Within GGA-PBEsol, Ti4GaC2 [Cmcm] is found to have an e-ph-limited resistivity at 300 K, minimised over current direction of 19.35 uOhm cm, a maximum-to-minimum directional resistivity ratio of 2.13, an electron-phonon resistivity at 77 K in the Ziman approximation of 2.41 uOhm cm, a relative temperature coefficient of the electron-phonon resistivity, d(ln ρ)/dT, at 300 K of 0.440 % per K, an electron momentum relaxation time at 300 K (Drude model) of 14.2 fs and a plasma frequency (PBEsol) of 3.40 eV. Within GGA-PBEsol, MgCoB4 [Cmmm] is found to have an e-ph-limited resistivity at 300 K, minimised over current direction of 12.16 uOhm cm, a maximum-to-minimum directional resistivity ratio of 2.25, an electron-phonon resistivity at 77 K in the Ziman approximation of 0.56 uOhm cm, a relative temperature coefficient of the electron-phonon resistivity, d(ln ρ)/dT, at 300 K of 0.552 % per K, an electron momentum relaxation time at 300 K (Drude model) of 33.1 fs and a plasma frequency (PBEsol) of 2.80 eV.